With DFT-r2SCAN, we obtain for Ba<sub>3</sub>MoO<sub>6</sub> [R-3, #148] (at T = 300 K) a κ<sub>L</sub>,a of 2.8 W m⁻¹ K⁻¹, a lattice thermal conductivity along the b axis of 2.8 W m⁻¹ K⁻¹ and a κ<sub>L</sub> along c of 2.4 W m⁻¹ K⁻¹. Calculations on LaScTeO6 [P-31c] (at 600 K) with DFT-r2SCAN yield a κ<sub>L</sub>,a of 3.2 W m⁻¹ K⁻¹, a lattice thermal conductivity along the b axis of 3.2 W m⁻¹ K⁻¹ and a κ<sub>L</sub> along c of 2.6 W m⁻¹ K⁻¹.